## delafossite YCuO₂ [R3̄m]
PBEsol results
cell volume V (hexagonal axes): 180.8 Å³
number of formula units Z: 3

## CoAgNi₄Ga₂ [I4/mmm]
r2SCAN results
cell volume V (Z = 2): 194.0 Å³